Computed values

Within r²SCAN, monoclinic PtAg$_3$Cl$_2$F$_6$ (C2/m) is found to have a unit cell volume (Z = 2) of 397.2 Å³.

Cu<sub>4</sub>Cd<sub>2</sub>Si<sub>2</sub>Te<sub>3</sub>Se<sub>5</sub> (Cm) was studied in r²SCAN, where its unit cell volume equals 796.8 Å³, its number of atoms in the cell equals 32 and its volume per atom equals 24.90 Å³.

Within GGA-PBE, Rb<sub>3</sub>AgTe<sub>2</sub> (Ibam) is found to have a unit cell volume of 1188 Å³ and a number of atoms in the cell of 24.

Within r2SCAN+rVV10, Er<sub>2</sub>MgSe<sub>4</sub> (Pnma) is found to have a unit cell volume (Z = 4) of 755.7 Å³ and a volume per atom of 26.99 Å³.

Within r²SCAN, NiBaO2 (Cmcm) is found to have a unit cell volume (16 atoms) of 251.0 Å³.

Within r²SCAN, U<sub>2</sub>Nb (P6/mmm) is found to have a unit cell volume (Z = 1) of 57.07 Å³.

germanium(II) selenide (GeSe) (P6<sub>3</sub>mc) was studied in DFT-LDA, where its unit cell volume (4 atoms) equals 105.4 Å³.

fcc copper was studied in PET-OMAD-S (machine-learned potential), where its unit cell volume equals 45.27 Å³, its number of atoms in the cell equals 4 and its volume per atom equals 11.32 Å³.

Within GGA-PBEsol, FePt<sub>2</sub>Ni<sub>5</sub> (P4/mmm) is found to have a unit cell volume (8 atoms) of 94.19 Å³.

dititanium trioxide (Ti<sub>2</sub>O<sub>3</sub>) (Immm) was studied in r²SCAN, where its unit cell volume (Z = 2) equals 105.0 Å³.

Within AM05, Ca<sub>6</sub>SnSiO<sub>2</sub> (P4/mmm) is found to have a unit cell volume of 211.7 Å³ and a number of formula units Z of 1.

CeCoAl (C2/m) was studied in r²SCAN, where its unit cell volume (12 atoms) equals 221.0 Å³.

Within GGA-PBEsol, TaNb<sub>2</sub>C<sub>3</sub> (Amm2) is found to have a unit cell volume (Z = 2) of 136.1 Å³ and a volume per atom of 11.34 Å³.

CuMo<sub>7</sub> (P4/mmm) was studied in EAM (force field), where its unit cell volume (8 atoms) equals 123.1 Å³.

Al<sub>4</sub>SbAs<sub>3</sub> (P-43m) was studied in PET-OMat-S+D3(BJ) (machine-learned potential), where its unit cell volume equals 194.4 Å³ and its number of formula units Z equals 1.

AgBSe<sub>2</sub> (I-42d) was studied in r²SCAN, where its unit cell volume equals 305.8 Å³ and its number of atoms in the cell equals 16.

Within r²SCAN, TlSbP<sub>2</sub>S<sub>6</sub> (P2<sub>1</sub>) is found to have a unit cell volume of 510.4 Å³ and a number of atoms in the cell of 20.

Cd2SSe (Cm) was studied in GGA-PBEsol, where its unit cell volume (16 atoms) equals 423.7 Å³.

CdHg<sub>3</sub>Bi<sub>4</sub>As<sub>4</sub> (P3m1) was studied in MACE-MPA-0 (machine-learned potential) (remark: doubtful: it relaxed to a cell whose proportions differ from the given one's by over 8%), where its unit cell volume equals 366.0 Å³ and its number of formula units Z equals 1.

Within DFT-LDA, ScGaN<sub>2</sub> (R-3m) is found to have a unit cell volume (hexagonal axes) of 120.2 Å³ and a number of formula units Z of 3.

MgTiGa<sub>2</sub> (P4/mmm) was studied in optB88-vdW, where its unit cell volume equals 65.62 Å³ and its number of atoms in the cell equals 4.

Within r²SCAN, cubic rubidium perchlorate (F-43m) is found to have a unit cell volume of 441.6 Å³ and a number of atoms in the cell of 24.

Within GGA-PBEsol, V<sub>4</sub>PbSiN<sub>2</sub> (P2/m) is found to have a unit cell volume (Z = 1) of 98.97 Å³.

Y2NiSnSe6 (P21/c) was studied in r²SCAN, where its unit cell volume (Z = 2) equals 456.2 Å³.

Within vdW-DF-cx, Sr<sub>2</sub>Cu<sub>2</sub>ZnO<sub>2</sub>S<sub>2</sub> (I4/mmm) is found to have a unit cell volume of 280.4 Å³ and a number of atoms in the cell of 18.

CuAl<sub>6</sub>Sb<sub>2</sub> (P-62m) was studied in GGA-PBEsol, where its unit cell volume equals 172.1 Å³ and its number of formula units Z equals 1.

AlSc2InN4 (P2/m) was studied in GGA-PBEsol, where its unit cell volume equals 87.04 Å³ and its number of atoms in the cell equals 8.

Y<sub>2</sub>Ni<sub>3</sub>RuP<sub>4</sub> (P-4m2) was studied in r²SCAN, where its unit cell volume (Z = 1) equals 145.4 Å³ and its volume per atom equals 14.54 Å³.

Within r²SCAN, Ag2BeSnS4 (I-42m) is found to have a unit cell volume of 338.1 Å³, a number of formula units Z of 2 and a volume per atom of 21.13 Å³.

PbAt2 (P63mc) was studied in r2SCAN+rVV10, where its unit cell volume equals 268.5 Å³ and its number of formula units Z equals 2.

Within GGA-PBEsol, NiCo<sub>3</sub>Ru (Cmcm) is found to have a unit cell volume (Z = 4) of 218.3 Å³.

RbBeP (P63/mmc) was studied in PBEsol+D3, where its unit cell volume (6 atoms) equals 129.0 Å³.